Computed values

Formula; Space group; Theory; ρλ figure of merit for c-axis transport [10⁻¹⁶ Ω m²]
Mg3PdZn2; P4/mmm; PBEsol; 12.22
HfZrRuN3; P3m1; r2SCAN; 10.76